At the r²SCAN+U level, Co3TeO8 (P63mc) shows a vibrational free energy (50 K) of 83 meV/atom, a vibrational free energy (100 K) of 83 meV/atom, a vibrational free energy (200 K) of 78 meV/atom, a vibrational free energy (298 K) of 67 meV/atom, a vibrational free energy (600 K) of 3 meV/atom and a vibrational free energy (1000 K) of -137 meV/atom.
At the r²SCAN+rVV10 level, KCuTe (P63/mmc) shows a vibrational free energy (50 K) of 20 meV/atom, a vibrational free energy (100 K) of 14 meV/atom, a vibrational free energy (200 K) of -13 meV/atom, a vibrational free energy (298 K) of -51 meV/atom, a vibrational free energy (600 K) of -213 meV/atom and a vibrational free energy (1000 K) of -488 meV/atom.
At the r²SCAN level, Sr2CaMoO6 (P21/c) shows a vibrational free energy (50 K) of 58 meV/atom, a vibrational free energy (100 K) of 56 meV/atom, a vibrational free energy (200 K) of 45 meV/atom, a vibrational free energy (298 K) of 25 meV/atom, a vibrational free energy (600 K) of -72 meV/atom and a vibrational free energy (1000 K) of -257 meV/atom.
At the r²SCAN level, PrZn2 (Imma) shows a vibrational free energy (50 K) of 20 meV/atom, a vibrational free energy (100 K) of 14 meV/atom, a vibrational free energy (200 K) of -13 meV/atom, a vibrational free energy (298 K) of -52 meV/atom, a vibrational free energy (600 K) of -214 meV/atom and a vibrational free energy (1000 K) of -490 meV/atom.
According to r²SCAN+rVV10, MgMnGa4Se8 (P-4) has a vibrational free energy (50 K) of 30 meV/atom, a vibrational free energy (100 K) of 25 meV/atom, a vibrational free energy (200 K) of 5 meV/atom, a vibrational free energy (298 K) of -27 meV/atom, a vibrational free energy (600 K) of -167 meV/atom and a vibrational free energy (1000 K) of -411 meV/atom.
At the r²SCAN+U level, pyrophanite (MnTiO3) (R-3) shows a vibrational free energy (50 K) of 67 meV/atom, a vibrational free energy (100 K) of 66 meV/atom, a vibrational free energy (200 K) of 58 meV/atom, a vibrational free energy (298 K) of 43 meV/atom, a vibrational free energy (600 K) of -39 meV/atom and a vibrational free energy (1000 K) of -203 meV/atom.
According to r²SCAN, RbZn2(HPO4)(PO4) (P-1) has a vibrational free energy (50 K) of 97 meV/atom, a vibrational free energy (100 K) of 95 meV/atom, a vibrational free energy (200 K) of 84 meV/atom, a vibrational free energy (298 K) of 66 meV/atom, a vibrational free energy (600 K) of -20 meV/atom and a vibrational free energy (1000 K) of -184 meV/atom.
At the r²SCAN+rVV10 level, TlHg5Cl11 (C2/m) shows a vibrational free energy (50 K) of 21 meV/atom, a vibrational free energy (100 K) of 12 meV/atom, a vibrational free energy (200 K) of -20 meV/atom, a vibrational free energy (298 K) of -63 meV/atom, a vibrational free energy (600 K) of -237 meV/atom and a vibrational free energy (1000 K) of -529 meV/atom.
At the r²SCAN+rVV10 level, KNaSe (Pnma) shows a vibrational free energy (50 K) of 23 meV/atom, a vibrational free energy (100 K) of 18 meV/atom, a vibrational free energy (200 K) of -7 meV/atom, a vibrational free energy (298 K) of -42 meV/atom, a vibrational free energy (600 K) of -195 meV/atom and a vibrational free energy (1000 K) of -459 meV/atom.
According to r²SCAN+rVV10, Ba(OH)Br·2H2O (P4/nmm) has a vibrational free energy (50 K) of 175 meV/atom, a vibrational free energy (100 K) of 173 meV/atom, a vibrational free energy (200 K) of 163 meV/atom, a vibrational free energy (298 K) of 147 meV/atom, a vibrational free energy (600 K) of 72 meV/atom and a vibrational free energy (1000 K) of -69 meV/atom.
At the r²SCAN level, Na3Ca2TaO6 (Fddd) shows a vibrational free energy (50 K) of 58 meV/atom, a vibrational free energy (100 K) of 57 meV/atom, a vibrational free energy (200 K) of 48 meV/atom, a vibrational free energy (298 K) of 31 meV/atom, a vibrational free energy (600 K) of -59 meV/atom and a vibrational free energy (1000 K) of -235 meV/atom.
According to r²SCAN, Ba2RuH6 (Fm-3m) has a vibrational free energy (50 K) of 132 meV/atom, a vibrational free energy (100 K) of 129 meV/atom, a vibrational free energy (200 K) of 119 meV/atom, a vibrational free energy (298 K) of 105 meV/atom, a vibrational free energy (600 K) of 35 meV/atom and a vibrational free energy (1000 K) of -102 meV/atom.